At the r2SCAN0 level, antifluorite lithium selenide shows a calculated E_gap of 4.8 eV.